Computed values

Crystal & Symmetry & Method & Average C Bader charge [e] & Average H Bader charge [e] & Average N Bader charge [e] & Average S Bader charge [e] & Average Br Bader charge [e] \\
\hline
C9H4BrN3S2 & P21/c & r2SCAN+rVV10 & 0.20 & 0.10 & -1.32 & 0.91 & -0.04 \\